First-principles data

[DFT (r2SCAN)] BaAcN4 (space group C2/m): cell volume (Z = 2) = 205.9 Å³, volume per atom = 17.16 Å³
[DFT (r2SCAN)] CsRb2Ho(PO4)2 (space group P-3m1): unit-cell volume (14 atoms) = 230.4 Å³, volume per atom = 16.46 Å³
[DFT (LDA)] SrPb3 (space group Pm-3m): volume of the unit cell (Z = 1) = 115.9 Å³
[BLYP] PtS (space group P42/mmc): volume of the unit cell (4 atoms) = 80.90 Å³